{"compound": "cubic TiN(100)/fcc Cu(110), lattice match 2", "method": "r²SCAN+rVV10", "work of separation [J/m²]": 1.73, "shortest film–substrate distance [Å]": 2.09, "ΔΦ (TiN relative to Cu) [eV]": -1.68}